First-principles data

DFT-r2SCAN gives KZnPd2F8 (P-1) a site-projected magnetic moment of Pd of 0.31 μ_B. DFT-r2SCAN predicts that calcium copper iridium oxide (CaCu3Ir4O12) (Im-3) has a site-projected magnetic moment of Cu of -0.42 μ_B, a site-projected magnetic moment of Ir of 0.31 μ_B and a site-projected magnetic moment of O of 0.04 μ_B. DFT-r2SCAN predicts that YUPt6 intermetallic (P4/mmm) has a site-projected magnetic moment of U of 1.59 μ_B. DFT-r2SCAN predicts that VFePt3 intermetallic (C2/c) has a site-projected magnetic moment of V of -1.35 μ_B and a site-projected magnetic moment of Fe of 3.30 μ_B. DFT-r2SCAN predicts that radium silver americium sulfide (Ra2Ag5AmS6) (C2/m) has a site-projected magnetic moment of Am of 5.90 μ_B. DFT-r2SCAN predicts that NiPd5Al2 (Pbam) has a site-projected magnetic moment of Ni of 0.92 μ_B. DFT-r2SCAN predicts that chromium iron cobalt silicide (CrFeCoSi) (F-43m) has a site-projected magnetic moment of Cr of 1.75 μ_B, a site-projected magnetic moment of Fe of 0.17 μ_B, a site-projected magnetic moment of Co of 1.20 μ_B and a site-projected magnetic moment of Si of -0.05 μ_B.